formula, space group, method, result
HfFeAg4, "F-43m, #216", DFT-r2SCAN, volume of the unit cell (Z = 4) 430.7 Å³
Ti4Mn3Rh, "P4/mmm, #123", OFR2, volume of the unit cell (Z = 1) 105.7 Å³
NbWSe4, "P-6m2, #187", vdW-DF, volume of the unit cell (Z = 1) 142.8 Å³
CsInI2, C2/c, DFT-PBEsol, volume of the unit cell 779.4 Å³; number of formula units Z 4